Computed values

| formula | space group | system | functional | average distance from the Rb site to its 4 nearest neighbors [Å] |
|---|---|---|---|---|
| RbGaH | R-3m | on the lattice of KGaH | r²SCAN | 2.745 |